When Nb$_2$LuYO$_8$ [C2, #5] is calculated with DFT (PBEsol), the average ε$_∞$ is 4.998 and the direction-averaged n(0) is 2.236.